BLYP gives PdAuAgIn [F-43m] a conventional cell volume of 311.0 Å³ and a number of atoms in the cell of 16.
DFT (PBEsol) gives orthorhombic TiWSi4 [Amm2, no. 38] a conventional cell volume of 166.0 Å³ and a number of atoms in the cell of 12.
r²SCAN+SOC gives monoclinic V2Al3 [C2/m, no. 12] a conventional cell volume of 143.4 Å³ and a number of atoms in the cell of 10.
DFT (r2SCAN) gives Li2C2 [Immm] a conventional cell volume of 93.28 Å³, a number of formula units Z of 2 and a volume per atom of 11.66 Å³.
DFT (PBEsol) gives tetragonal KRb4AuO2Te [P4/mmm, no. 123] a conventional cell volume (Z = 1) of 290.7 Å³ and a volume per atom of 32.29 Å³.
hybrid DFT (HSE06) predicts that rhombohedral YRu12B6 [R-3m, no. 166] has a conventional cell volume (hexagonal axes) of 691.4 Å³ and a number of atoms in the cell of 57.
PET-OMat-S (machine-learned potential) predicts that trigonal Na2ZrAs2 [P-3m1, no. 164] has a conventional cell volume of 118.2 Å³ and a number of formula units Z of 1.
r²SCAN+rVV10 gives AgIn2AsSe2 [I-4m2] a conventional cell volume of 333.6 Å³ and a number of atoms in the cell of 12.
rSCAN gives AlB2-type YSi2 a conventional cell volume of 57.08 Å³ and a number of formula units Z of 1.
DFT (r2SCAN) predicts that HfTiVN3 [P3m1] (remark: doubtful) has a conventional cell volume of 59.76 Å³, a number of atoms in the cell of 6 and a volume per atom of 9.960 Å³.
DFT (r2SCAN) gives trigonal Zr8C3As2N3 [P-3m1, no. 164] a conventional cell volume (16 atoms) of 228.8 Å³ and a volume per atom of 14.30 Å³.
SevenNet-0 (machine-learned potential) gives cubic IrIn6Si2O8 [Fm-3m, no. 225] a conventional cell volume (Z = 4) of 1064 Å³ and a volume per atom of 15.65 Å³.
DFT (PBEsol) gives hexagonal HfNiSiH [P-6m2, no. 187] a conventional cell volume of 45.52 Å³, a number of atoms in the cell of 4 and a volume per atom of 11.38 Å³.
DFT-LDA gives hexagonal V4AuAlGe2 [P-6m2, no. 187] a conventional cell volume of 111.5 Å³ and a number of atoms in the cell of 8.
MS-PBEl gives hexagonal CaAlAsO [P63mc, no. 186] a conventional cell volume (8 atoms) of 153.6 Å³.
r²SCAN+U predicts that monoclinic Mg3FeO4 [P21/m, no. 11] has a conventional cell volume (Z = 2) of 153.0 Å³.
DFT (r2SCAN) predicts that tetragonal Sc5Co2IrIn2 [P4/mbm, no. 127] has a conventional cell volume of 376.6 Å³ and a number of formula units Z of 2.
r²SCAN+rVV10 gives monoclinic Ag2Nb2S5 [C2/m, no. 12] a conventional cell volume of 699.8 Å³, a number of atoms in the cell of 36 and a volume per atom of 19.44 Å³.
DFT (r2SCAN) gives In4GaAs2Bi3 [I-4m2] a conventional cell volume (Z = 2) of 658.4 Å³.
DFT (PBEsol) predicts that Fe2CuPdTe8 [C2/m] has a conventional cell volume of 546.9 Å³ and a number of atoms in the cell of 24.
DFT (PBE) predicts that trigonal CuAlO2 [P3m1, no. 156] has a conventional cell volume of 45.82 Å³ and a number of atoms in the cell of 4.
SevenNet-l3i5 (machine-learned potential) predicts that Ba3ZrTi2O9 [P4mm] has a conventional cell volume of 210.2 Å³ and a number of formula units Z of 1.
PET-OMat-S+D3(BJ) (machine-learned potential) predicts that monoclinic MgCdCl4 [P2/m, no. 10] has a conventional cell volume of 142.4 Å³, a number of formula units Z of 1 and a volume per atom of 23.74 Å³.
DFT (r2SCAN) predicts that tetragonal ScSF [P4/nmm, no. 129] has a conventional cell volume of 82.44 Å³ and a number of formula units Z of 2.
DFT (r2SCAN) gives Mg2Rh5SiB2 [P4/mbm] a conventional cell volume (20 atoms) of 247.2 Å³ and a volume per atom of 12.36 Å³.
hybrid DFT (HSE06) predicts that PdGeSi [I4mm] has a conventional cell volume of 93.64 Å³ and a number of formula units Z of 2.
r²SCAN+D3(BJ) predicts that tetragonal Ba2SrSiO5 [I4/mcm, no. 140] has a conventional cell volume of 571.1 Å³, a number of atoms in the cell of 36 and a volume per atom of 15.86 Å³.
DFT (PBEsol) gives CoNiAg2 [P-6m2] a conventional cell volume (Z = 2) of 109.6 Å³.
DFT (r2SCAN) gives Pd6Sn2Se [P-62m] a conventional cell volume of 150.3 Å³ and a number of formula units Z of 1.
LAK predicts that tetragonal Pb4MgS5 [I4, no. 79] has a conventional cell volume of 532.6 Å³ and a number of atoms in the cell of 20.
r²SCAN+D3(BJ) gives trigonal InGaSSe [P3m1, no. 156] a conventional cell volume of 101.5 Å³, a number of formula units Z of 1 and a volume per atom of 25.37 Å³.
DFT (PBE) gives rhombohedral GeSnSeTe [R3m, no. 160] a conventional cell volume (hexagonal axes) of 340.0 Å³ and a number of formula units Z of 3.